First-principles data

Calculations on Li$_{6}$TiSi [P4/nmm] with r²SCAN yield a unit cell volume (16 atoms) of 280.0 Å³.
With PBE0, we obtain for rhombohedral lanthanum chromite (remark: not the ground state) a unit cell volume (hexagonal axes) of 351.1 Å³ and a number of atoms in the cell of 30.
Calculations on Ti$_{3}$MoGa$_{2}$ [Cmmm] with r²SCAN yield a volume of the conventional unit cell (12 atoms) of 187.2 Å³.
Calculations on Hf$_{2}$Ti$_{3}$Mn [R$\bar{3}$m] with optPBE-vdW yield a volume of the unit cell (hexagonal axes, Z = 3) of 315.2 Å³.
Calculations on RaGaSiH [P3m1] with r²SCAN yield a cell volume V of 88.52 Å³ and a number of atoms in the cell of 4.
Calculations on Sn4S5Se3 [Cm] with SevenNet-0 (machine-learned potential) yield a cell volume of 620.7 Å³ and a number of atoms in the cell of 24.
Calculations on Pt5Au3Al [C2/m] with r²SCAN yield a cell volume (36 atoms) of 570.2 Å³.
Calculations on SnO$_{2}$ [P3$_{2}$21] with PET-MAD-S 1.6 (machine-learned potential) yield a cell volume V (Z = 3) of 151.1 Å³.
Calculations on Ca$_{4}$Mn$_{4}$Si$_{3}$C [P4mm] with r²SCAN yield a unit-cell volume (12 atoms) of 232.9 Å³.
Calculations on Ti$_{5}$In$_{3}$ [Cmmm] with r²SCAN yield a unit cell volume of 297.3 Å³, a number of formula units Z of 2 and a volume per atom of 18.58 Å³.
With GGA-PBEsol, we obtain for InS [F-43m] a cell volume of 245.5 Å³ and a number of formula units Z of 4.
With r2SCAN+D3(BJ), we obtain for Ba$_{2}$CdSbO$_{6}$ [Fm$\bar{3}$m] a unit cell volume (Z = 4) of 587.2 Å³ and a volume per atom of 14.68 Å³.